| Formula | Symmetry | Functional | Remark | Result |
|---|---|---|---|---|
| monoclinic Mg1 S2 Se1 Te1 Zn3 | No. 6 | PET-OMat-S (machine-learned potential) | - | volume of the unit cell 191.8 Å³; number of formula units Z 1 |
| monoclinic B2 O6 S1 | No. 12 | r2SCAN+rVV10 | - | cell volume (72 atoms) 966.2 Å³; volume per atom 13.42 Å³ |
| triclinic C16 Ca1 Lu7 Nb8 | No. 2 | DFT (r2SCAN) | - | volume of the conventional unit cell 403.2 Å³; number of formula units Z 1; volume per atom 12.60 Å³ |
| cubic Rh7 Ti1 | No. 225 | GFN1-xTB (tight binding) | - | cell volume 453.5 Å³; number of atoms in the cell 32 |
| tetragonal B1 In1 Sb2 | No. 115 | TM | - | conventional cell volume 100.6 Å³; number of atoms in the cell 4 |
| tetragonal ordered PbZr0.5Ti0.5O3 | No. 123 | DFT-PBE | - | cell volume (10 atoms) 136.4 Å³ |
| orthorhombic C2 Ge1 Sn3 | No. 44 | DFT-PBEsol | - | unit cell volume 233.0 Å³; number of formula units Z 2 |
| trigonal Br6 Ce1 Cs1 Hg1 | No. 149 | r2SCAN+rVV10 | - | unit cell volume (Z = 1) 369.4 Å³; volume per atom 41.04 Å³ |
| K2AcBiS4 | P2/m | r2SCAN+rVV10 | - | unit-cell volume (Z = 1) 229.8 Å³; volume per atom 28.73 Å³ |
| wurtzite-derived BeCN2 | - | hybrid DFT (HSE06) | - | unit cell volume (Z = 4) 96.96 Å³ |
| Ba2AgCu4Sb3 | P-4m2 | PET-OMat-S (machine-learned potential) | - | volume of the conventional unit cell 233.4 Å³; number of atoms in the cell 10 |
| orthorhombic Cu1 Mn5 | No. 65 | DFT-PBEsol | doubtful | cell volume V (12 atoms) 129.9 Å³ |
| rock-salt SnS | Fm-3m | optB88-vdW | - | cell volume 205.3 Å³; number of formula units Z 4 |
| half-Heusler ZrNiGe | - | DFT-PBEsol | - | volume of the unit cell 197.2 Å³; number of formula units Z 4 |
| tetragonal Ga1 Ni7 Si2 | No. 139 | DFT (r2SCAN) | - | conventional cell volume 233.8 Å³; number of atoms in the cell 20; volume per atom 11.69 Å³ |
| NaLiSb2Se4 | Pmm2 | DFT-PBE | - | cell volume V (8 atoms) 203.8 Å³ |